Simulation summary

crystal & space group & functional & result \\
\hline
NaMg2AlSe4 & I-42m & PET-MAD-S 1.6 (machine-learned potential) & volume of the unit cell 422.9 Å³; number of formula units Z 2 \\
ZrS$_2$ & P$\bar{3}$m1 & DFT (LDA) & volume of the unit cell 62.93 Å³; number of atoms in the cell 3 \\